Computed values

[DFT (r2SCAN)] rhombohedral MgLa2GeO6 [R-3]: unit cell volume (hexagonal axes) = 351.9 Å³, number of atoms in the cell = 30
[DFT (PBEsol)] orthorhombic BePbS2 [Pmc2_1]: cell volume V (8 atoms) = 179.5 Å³, volume per atom = 22.44 Å³
[SevenNet-l3i5 (machine-learned potential)] rhombohedral Rb2CdSnCl6 [R-3]: volume of the conventional unit cell (hexagonal axes, 30 atoms) = 941.0 Å³
[DFT (r2SCAN)] triclinic HfMn11B [P1]: cell volume (Z = 1) = 173.3 Å³, volume per atom = 13.33 Å³
[DFT (r2SCAN)] orthorhombic MgInCl5 [Immm]: volume of the unit cell (14 atoms) = 377.6 Å³
[DFT (PBEsol)] tetragonal Cd7Ge [P4/mmm]: unit cell volume (Z = 1) = 166.9 Å³
[rev-vdW-DF2] cubic NaAg3TiS4 [P-43m]: volume of the unit cell = 217.3 Å³, number of atoms in the cell = 9, volume per atom = 24.14 Å³
[PBE+D3(BJ)] trigonal PtSeTe [P3m1]: unit cell volume (3 atoms) = 65.44 Å³
[r2SCAN+SOC] Hf3TaC4 [I4/mmm]: cell volume (Z = 2) = 192.9 Å³
[MACE-MPA-0 (machine-learned potential)] SrSn2NiF8 [P2/m]: unit cell volume = 210.6 Å³, number of formula units Z = 1, volume per atom = 17.55 Å³
[DFT (LDA)] CrB-type ZrSi: unit cell volume (8 atoms) = 135.7 Å³
[MACE-MPA-0 (machine-learned potential)] tetragonal BaCaNi2Si2 [P4mm] (remark: doubtful: it relaxed to a cell whose proportions differ from the given one's by over 8%): unit cell volume = 137.5 Å³, number of atoms in the cell = 6